First-principles data

SrRhPdSi₂ (I4̄m2, no. 119)
functional: r²SCAN
unit cell volume (10 atoms): 180.9 Å³

Rb₂AgInBr₅Cl (I4mm, no. 107)
functional: revPBE+D3(BJ)
unit cell volume (20 atoms): 649.1 Å³
volume per atom: 32.45 Å³

ordered Sn₂.₅Ge₀.₅C₂ (R3m, no. 160)
functional: LDA
unit cell volume (hexagonal axes, 30 atoms): 521.7 Å³

In5As3SO2 (Pmm2)
functional: r²SCAN
unit cell volume (11 atoms): 289.0 Å³

YRu₆As₄ (P6̄m2, no. 187)
functional: r²SCAN
unit cell volume: 168.5 Å³
number of atoms in the cell: 11
volume per atom: 15.32 Å³

CdI2-type ZrTe₂
functional: r²SCAN
unit cell volume (Z = 1): 97.62 Å³
volume per atom: 32.54 Å³

Mg₂As₂O₇ (Fd3̄m, no. 227)
functional: r²SCAN
unit cell volume: 844.8 Å³
number of atoms in the cell: 88

CuAu-I Ga₀.₅Al₀.₅As
functional: AM05
unit cell volume (4 atoms): 91.59 Å³
volume per atom: 22.90 Å³

orthorhombic CaF₂
functional: PBEsol
unit cell volume: 146.6 Å³
number of atoms in the cell: 12

Ga2S2Te (Immm)
functional: PBEsol
unit cell volume (10 atoms): 223.7 Å³
volume per atom: 22.37 Å³

Hf₃Sc₃Au₈ (Amm2, no. 38)
functional: HSE06
unit cell volume (28 atoms): 534.5 Å³

InScS₃ (P6₃/mmc, no. 194)
functional: PBE
unit cell volume (Z = 2): 235.4 Å³
volume per atom: 23.54 Å³

Rb₆TeSF₂ (Fm3̄m, no. 225)
functional: B3PW91
unit cell volume: 1316 Å³
number of atoms in the cell: 40
volume per atom: 32.90 Å³

Mg24Zn7GeO32 (Pm-3m)
functional: r²SCAN
unit cell volume (Z = 1): 611.2 Å³
volume per atom: 9.550 Å³

RhZn6 (C2/c)
functional: vdW-DF-cx
unit cell volume (Z = 4): 383.0 Å³
volume per atom: 13.68 Å³

KCaLaGd₂Y₂O₅Cl₆ (Cm, no. 8)
functional: r²SCAN
unit cell volume: 853.2 Å³
number of formula units Z: 2

AgHF2 (R-3m)
functional: SevenNet-l3i5 (machine-learned potential)
unit cell volume (hexagonal axes): 178.9 Å³
number of atoms in the cell: 12

ScTaO₄ (C2/m, no. 12)
functional: PBEsol
unit cell volume (Z = 4): 327.2 Å³

rock salt PbSe (Fm3̄m, no. 225)
functional: PBEsol
unit cell volume: 227.4 Å³
number of atoms in the cell: 8

ordered Zr₀.₅Ti₀.₅Zn₂ (Pmmm, no. 47)
functional: HSE06
unit cell volume: 97.62 Å³
number of atoms in the cell: 6

Mg4S5O18 (P-1)
functional: r2SCAN+rVV10
unit cell volume (Z = 2): 613.4 Å³

Sr3Nd8Ni8Sb8Te3 (Imm2)
functional: r2SCAN+rVV10
unit cell volume (60 atoms): 1513 Å³
volume per atom: 25.21 Å³

Sc4Te3SeCl4 (Fmm2)
functional: r2SCAN+D3(BJ)
unit cell volume: 1324 Å³
number of atoms in the cell: 48
volume per atom: 27.57 Å³

K₂NaBiCl₆ (Fm3̄m, no. 225)
functional: HSEsol
unit cell volume (40 atoms): 1220 Å³

half-Heusler CaAuBi
functional: r2SCANh
unit cell volume: 327.4 Å³
number of atoms in the cell: 12

InGaAl₂N₄ (P4̄m2, no. 115)
functional: PET-MAD-S 1.6 (machine-learned potential)
unit cell volume: 94.52 Å³
number of atoms in the cell: 8

Ru3RhNiAl5 (P4mm)
functional: r²SCAN
unit cell volume: 129.8 Å³
number of atoms in the cell: 10

Li₂BaEr₄Te₆ (R3m, no. 160)
functional: r²SCAN
unit cell volume (hexagonal axes): 1123 Å³
number of atoms in the cell: 39

CdHg4S2Se3 (Imm2)
functional: HSE06
unit cell volume: 558.4 Å³
number of atoms in the cell: 20

18R-SnSe₂ (R3̄m, no. 166)
functional: rev-vdW-DF2
unit cell volume (hexagonal axes, 27 atoms): 707.2 Å³

LaIr₂Zn₂B (P4/mmm, no. 123)
functional: MACE-MPA-0 (machine-learned potential)
unit cell volume: 100.8 Å³
number of formula units Z: 1

delafossite AgScO₂
functional: HSE06
unit cell volume (hexagonal axes): 166.2 Å³
number of atoms in the cell: 12